Within LDA, rock-salt LaTe is found to have a cell volume (8 atoms) of 258.2 Å³.

antiperovskite Ca3PbO was studied in PBEsol, where its cell volume (5 atoms) equals 110.9 Å³.

wurtzite AlP (P63mc) was studied in PBEsol, where its cell volume (4 atoms) equals 81.88 Å³ and its volume per atom equals 20.47 Å³.

alpha-PbO2-type SnO2 (Pbcn) was studied in PBE, where its cell volume equals 148.7 Å³ and its number of formula units Z equals 4.

Within r2SCAN, CdZnGa3As3S2 (Cmc21) is found to have a cell volume of 903.6 Å³ and a number of formula units Z of 4.

Cd2SnZn2Te5 (Cc) was studied in r2SCAN, where its cell volume (Z = 4) equals 1341 Å³.

Zr15VO32 (P1) was studied in r2SCAN+U, where its cell volume equals 563.0 Å³ and its number of atoms in the cell equals 48.

Within r2SCAN, Mg5Hg2Se7 (R3m) is found to have a cell volume (hexagonal axes, Z = 3) of 1141 Å³.